Simulation summary

- LiBiF<sub>6</sub> in R-3: r2SCAN meta-GGA unit cell volume (hexagonal axes, 24 atoms) 316.8 Å³, volume per atom 13.20 Å³
- Ca3TlN in Pm-3m: r2SCAN meta-GGA unit cell volume (5 atoms) 118.8 Å³, volume per atom 23.75 Å³
- V<sub>2</sub>MoS<sub>8</sub> in Cmm2: rev-vdW-DF2 cell volume 565.5 Å³, number of formula units Z 2, volume per atom 25.70 Å³
- In<sub>2</sub>GaAs<sub>2</sub>Sb in P1: PET-OMAD-S (machine-learned potential) unit cell volume (Z = 1) 169.3 Å³, volume per atom 28.22 Å³
- TiCuH in P4/mmm: r2SCAN meta-GGA unit cell volume (3 atoms) 29.82 Å³
- wurtzite InP in P63mc: AM05 unit cell volume 101.3 Å³, number of atoms in the cell 4, volume per atom 25.33 Å³
- zinc-blende HfC in F-43m: GGA-PBE conventional cell volume (8 atoms) 128.0 Å³
- YScO<sub>3</sub> in I4/mcm: MACE-MPA-0 (machine-learned potential) volume of the conventional unit cell (Z = 4) 253.4 Å³, volume per atom 12.67 Å³
- Ni<sub>6</sub>GeSi in P4/mmm: GGA-PBE volume of the conventional unit cell 88.95 Å³, number of formula units Z 1
- CdSnO<sub>2</sub> in Pmn2<sub>1</sub>: SevenNet-0 (machine-learned potential) conventional cell volume (8 atoms) 129.9 Å³
- Rb<sub>3</sub>W<sub>2</sub>O<sub>8</sub> in C2/m: HSE06 hybrid DFT unit cell volume 515.6 Å³, number of formula units Z 2, volume per atom 19.83 Å³
- Sn<sub>5</sub>W<sub>8</sub>O<sub>22</sub> in P6<sub>3</sub>/m: r2SCAN meta-GGA cell volume 965.3 Å³, number of formula units Z 2
- rock-salt ScN: GGA-PBE volume of the unit cell 91.81 Å³, number of atoms in the cell 8
- Hf<sub>4</sub>Te<sub>5</sub> in P6<sub>3</sub>/mmc: r2SCAN+D3 cell volume 454.5 Å³, number of atoms in the cell 18
- Al<sub>4</sub>PAs<sub>3</sub> in Cm: GGA-PBE unit cell volume (16 atoms) 365.3 Å³
- TlLuS<sub>2</sub> in R-3m: GGA-PBEsol unit cell volume (hexagonal axes, 12 atoms) 287.6 Å³
- BaCa<sub>2</sub>Mg in P4/mmm: r2SCAN meta-GGA unit cell volume 170.2 Å³, number of atoms in the cell 4, volume per atom 42.55 Å³
- TlPb<sub>2</sub>BrCl<sub>6</sub> in P2<sub>1</sub>/m: r2SCAN+rVV10 cell volume (Z = 2) 573.2 Å³, volume per atom 28.66 Å³
- Na<sub>2</sub>BaSrSb<sub>2</sub> in P-4m2: GGA-PBEsol volume of the unit cell (6 atoms) 228.1 Å³
- AlY4Ga3 in P4/mmm: PET-OMat-S (machine-learned potential) unit-cell volume 183.8 Å³, number of formula units Z 1, volume per atom 22.97 Å³
- LaLuO<sub>3</sub> in P3m1: MACE-MPA-0 (machine-learned potential) unit cell volume (Z = 1) 73.37 Å³, volume per atom 14.67 Å³
- CdZn<sub>5</sub>S<sub>6</sub> in P3m1: Stillinger-Weber (force field) unit cell volume 246.8 Å³, number of atoms in the cell 12
- PbMg2Se2Te in Immm: r2SCAN meta-GGA volume of the conventional unit cell (Z = 2) 310.6 Å³
- CaZnIn in P-62m: r2SCAN meta-GGA cell volume V (9 atoms) 211.3 Å³
- Zr<sub>10</sub>Pb<sub>3</sub>B<sub>16</sub> in P3m1: r2SCAN meta-GGA unit cell volume 371.2 Å³, number of formula units Z 1, volume per atom 12.80 Å³
- CsTaAs2O8 in C2/m: SevenNet-l3i5+D3(BJ) (machine-learned potential) unit cell volume (Z = 2) 432.5 Å³
- 3C-Ag: r2SCAN+rVV10 volume of the conventional unit cell (4 atoms) 67.73 Å³, volume per atom 16.93 Å³
- wurtzite GaAs: SevenNet-l3i5+D3(BJ) (machine-learned potential) conventional cell volume 91.57 Å³, number of formula units Z 2
- In3Ga3N4As2 in P3m1: GGA-PBEsol cell volume 202.3 Å³, number of formula units Z 1
- ZrTi<sub>3</sub>O<sub>8</sub> in C222: GGA-PBE volume of the unit cell 297.6 Å³, number of formula units Z 2, volume per atom 12.40 Å³
- TlMgGaCl<sub>6</sub> in P312: DFT-LDA unit cell volume 228.4 Å³, number of formula units Z 1
- LaW2SiGeC in P4mm: HISS volume of the conventional unit cell 98.20 Å³, number of formula units Z 1